r2SCAN+rVV10 gives Ra3Sb2O (space group Cmcm) a calculated E_g of 0.00 eV. r2SCAN meta-GGA predicts that Ti8CO4 (space group P-4m2) has an unscreened free-electron (Drude) plasma energy of 2.25 eV, a position of the lowest plasmon resonance of 13.24 eV, a Q_LSP (−ε′/ε″) at 633 nm of 0.32, a solar-weighted absorptance of an optically thick sample of 38 %, a daylight transmission at 10 nm thickness of 22 % and a hyperbolic window width of 0.00 eV. r2SCAN meta-GGA gives Nb3Mn (space group Immm) a V/N of 16.9 Å3/atom. r2SCAN meta-GGA predicts that BaNi2In3 (space group Cmcm) has an unscreened free-electron (Drude) plasma energy of 2.98 eV, a position of the lowest plasmon resonance of 11.30 eV, a solar-weighted absorptance of an optically thick sample of 45 %, a daylight transmission at 10 nm thickness of 29 %, a hyperbolic window width of 0.00 eV and an absorptive part ε_2 of the interband dielectric function averaged from 800 to 2500 nm of 31. DFT (PBEsol) gives SrIrGe2 (space group R-3m) a lattice parameter a of 4.173 Å, a unit-cell parameter c of 16.43 Å, a volumetric mass density of 8.548 g/cc, a mean nearest-neighbour (NN) spacing of 2.675 Å, a distance from strontium to the closest atom in its first coordination shell of 3.104 Å and a distance from Sr to its farthest first-shell neighbor of 3.104 Å. r2SCAN meta-GGA gives TiCrAs (space group P-62m) a principal component of the electric field gradient at the titanium site of -2.94 ×10²¹ V/m², an electric field gradient asymmetry η at the titanium nucleus of 0.31, a modulus of the titanium nuclear quadrupole coupling e²Qq/h of 17.5 MHz, a highest-frequency Ti NQR line of 3.72 MHz, a principal component of the electric field gradient at the chromium site of -1.76 ×10²¹ V/m² and an electric field gradient asymmetry η at the chromium nucleus of 0.15. HSE06 hybrid DFT gives BaFe4Sb2O12 (space group I4/m) a calculated E_g of 3.57 eV. r2SCAN meta-GGA predicts that BaAgAlF6 (space group P312) has an electron effective mass m* of 0.63 mₑ.